DFT results

According to r2SCAN, WOCl3 (Immm) has a total moment μ_tot of 0.00 μB per formula unit. According to r2SCAN+rVV10, rhombohedral NbTiBaNaO6 (R3m) has a total moment μ_tot of 0.00 μB per formula unit. At the r2SCAN level, monoclinic Bi18Zr27Cs2N18 (C2/m) shows a total moment μ_tot of 0.00 μB per formula unit. According to PBE, orthorhombic AuCdI3 (Fddd) has a total moment μ_tot of 0.00 μB per formula unit.